1. BiCl3 (P6_3/m): r2SCAN+rVV10 magnetic moment 0.00 μB/formula unit
2. Ni3Pa2O8 (C2/m): r2SCAN+U magnetic moment 0.00 μB/formula unit
3. Be3WN4 (I-42m): r²SCAN magnetic moment 0.00 μB/formula unit
4. Hf2NbIn (Cmcm): r²SCAN magnetic moment 0.00 μB/formula unit